Computed values

At the TPSS level, TiWSi4 in Amm2 shows a unit-cell volume of 165.5 Å³ and a number of atoms in the cell of 12.
At the SevenNet-0 (machine-learned potential) level, cubic ScZrCo₂ in Fm3̄m shows a unit-cell volume (Z = 4) of 254.2 Å³.
At the rev-vdW-DF2 level, monoclinic (CF₄)(ClF) in Pm shows a unit-cell volume (7 atoms) of 124.6 Å³.
At the SCAN level, tetragonal YScSb in P4/nmm shows a unit-cell volume (Z = 2) of 152.6 Å³.
According to PET-MAD-S 1.6 (machine-learned potential), tetragonal calcium tungstate in I4₁/a has a unit-cell volume of 312.6 Å³, a number of formula units Z of 4 and a volume per atom of 13.03 Å³.
At the GGA-PBEsol level, zircon-type hafnium silicate shows a unit-cell volume of 258.5 Å³ and a number of formula units Z of 4.
At the r²SCAN level, rhombohedral YNiAuZn in R3m shows a unit-cell volume (hexagonal axes) of 219.7 Å³ and a number of formula units Z of 3.
According to r2SCAN+rVV10, hexagonal Li₆AgPdGa₄Al₆ in P6̄2m has a unit-cell volume (18 atoms) of 279.7 Å³.
According to PET-OMat-S (machine-learned potential), orthorhombic Cs₃VO₂S₂ in Imm2 has a unit-cell volume of 573.8 Å³, a number of formula units Z of 2 and a volume per atom of 35.87 Å³.
At the PET-OMat-S (machine-learned potential) level, zinc-blende beryllium telluride shows a unit-cell volume of 182.0 Å³, a number of atoms in the cell of 8 and a volume per atom of 22.75 Å³.
According to LDA, NbIrSn in F-43m has a unit-cell volume (Z = 4) of 228.7 Å³.
At the GGA-PBEsol level, tetragonal Fe₃Co₂Ni in P4mm shows a unit-cell volume (6 atoms) of 64.48 Å³.